Simulation summary

melt-quenched amorphous B0.37N0.32H0.31 (density 2.405 g/cm³)
functional: r2SCAN+rVV10
remark: a learned potential made the glass; the glass is under strong stress
mean Born charge (B): 1.66 e
mean Born charge (H): -0.03 e
mean Born charge (N): -1.97 e

half-Heusler LaPdBi, tellurium-on-bismuth substitution
functional: r2SCAN+rVV10 with HSE06 band edges
transition level above valence band (+1/0): 0.46 eV
transition level below conduction band (+1/0): 0.01 eV

As2Se3 (space group C2/m)
functional: HSE06 + SOC
electron mass in the lightest direction: 0.10 m_e
electron mass in the heaviest direction: 4.3 m_e
electron density of states mass: 0.65 m_e
effective density of conduction states at 300 K: 1.3e+19 per cm³
hole mass: 0.61 m_e
hole mass in the lightest direction: 0.42 m_e
observed: As2Se3 (phase not stated): electron mass 0.36 m_e

C7H11NOS (space group P-1)
functional: r2SCAN+rVV10 shifted to the HSE06 gap
onset of direct absorption at 1 per μm: 5.69 eV
calculated onset above band gap: 0.48 eV
onset of direct absorption at 10 per μm: 6.27 eV
direct absorption at 589 nm: 0.00 per μm
efficiency of an ideal solar cell 0.5 μm thick by direct absorption: 0.0 %

intermetallic ScTi3 (space group P63/mmc)
functional: r2SCAN meta-GGA
bulk modulus: 88 GPa

HoNi2Ge2 (space group I4/mmm)
functional: r2SCAN meta-GGA
absorption of a small sphere in water (400 to 700 nm): 20 μm²/μm³
absorption of a small sphere in water (700 to 1350 nm): 8.3 μm²/μm³

strontium gold germanide Sr3Au2Ge2 (space group C2/m)
functional: r2SCAN meta-GGA
formation energy: -0.74 eV/atom

intermetallic Ca4PdIn3 (space group P4/mmm)
functional: r2SCAN meta-GGA
unscreened plasma energy of free electrons: 5.89 eV
lowest plasmon: 10.69 eV
plasmonic quality −ε1/ε2 at 633 nm: 1.0
sunlight absorbed by an opaque piece: 31 %
daylight through a 10 nm film: 45 %
width of hyperbolic range: 0.00 eV

pyrochlore Pt2In2O7
functional: r2SCAN meta-GGA
distance to the next valence band: 0.00 eV

MnAsO4·H2O (space group C2/c)
functional: r2SCAN+U
energy above hull: 0.0 meV/atom
density: 3.66 g/cm³

intermetallic Sc3MgAu2 (space group Pmc21)
functional: r2SCAN meta-GGA
nearest neighbours (Sc–Au): 2.71 Å
nearest neighbours (Mg–Au): 2.87 Å

WSSe/ZrS2 heterobilayer
functional: r2SCAN+rVV10 with HSE06 band edges
remark: this method failed a lab check: barrier for holes
hole barrier from the lower sheet into the upper: -1.705 eV

chromium protactinium tantalum oxide CrPaTaO6 (space group C2/c)
functional: r2SCAN+U
hole mass (at 10° from a): 2.4 m_e
hole mass (at 10° from the normal to the ab plane): 20 m_e
hole mass (along b): 38 m_e

intermetallic HfZrMoPt (space group F-43m)
functional: r2SCAN meta-GGA
mean Bader basin volume (Hf): 13.7 Å³
mean Bader basin volume (Zr): 13.3 Å³
mean Bader basin volume (Mo): 20.6 Å³
mean Bader basin volume (Pt): 24.5 Å³

rubidium copper fluoride Rb2CuF4 (space group Cmce)
functional: r2SCAN + SOC
orbital moments (spins along a, Cu): 0.034 μB
orbital moments (spins along b, Cu): 0.061 μB

Bi2Se2S (space group R3m), antisite selenium on the sulfur sublattice, growth conditions giving the lowest defect formation energy
functional: r2SCAN+rVV10 with HSE06 band edges
remark: further charges may be stable; Its formation energy is below zero at every Fermi level, so either the crystal takes up this defect in bulk, or a competing phase that would limit it isn't listed
formation energy with Fermi level at valence band top (charge +4): -0.23 eV
formation energy with Fermi level at valence band top (charge +3): 0.30 eV
formation energy with Fermi level at valence band top (charge +2): 0.23 eV
formation energy with Fermi level at valence band top (charge 0): -0.11 eV

intermetallic Ca2MgBi2 (space group P21/c)
functional: r2SCAN+rVV10
energy above hull: 26 meV/atom
cohesive energy: 3.14 eV/atom
density: 5.56 g/cm³
formation energy with spin-orbit coupling: -0.846 eV/atom

Ca4AsNSe (space group I4mm)
functional: r2SCAN meta-GGA
remark: signs depend on the cell's orientation
Pockels coefficient (r33): -2.45 pm/V
Pockels coefficient (r13): -2.42 pm/V
Pockels coefficient (r51): -0.95 pm/V

ordered Ba0.125Sr0.5Ca0.375 (space group P4/mmm)
functional: r2SCAN meta-GGA
calculated band gap: 0.00 eV

scandium indium aluminum nitride Sc3In3AlN7 (space group R3m)
functional: PET-OMAD-S (machine-learned potential)
shear modulus (Hill average): 110.8 GPa
Young's modulus (Hill average): 279.8 GPa
elastic constant C11: 366.1 GPa
elastic constant C12: 128.6 GPa
elastic constant C13: 100.3 GPa
elastic constant C33: 377.2 GPa

intermetallic PtAu3 (space group C2/m)
functional: r2SCAN meta-GGA
states at the Fermi level: 0.37 per eV per atom

Ia-3 Ho2O3(100) on Pm-3m RbHgF3(100)
functional: r2SCAN+rVV10 with HSE06 band edges
remark: 4f levels left out
valence offset (film less substrate): 0.0799 eV
conduction offset (film less substrate): 3.39 eV

intermetallic Y4RuIr3 (space group I4/mmm)
functional: r2SCAN meta-GGA
mean Bader basin volume (Y): 13.7 Å³
mean Bader basin volume (Ru): 23.7 Å³
mean Bader basin volume (Ir): 26.6 Å³

ordered Ga0.25Al1.75O3(01-12) surface (space group R-3), terminated by half a plane of O over 4 O and 4 Al, from the bulk band edges
functional: r2SCAN meta-GGA
surface ionization energy: 8.78 eV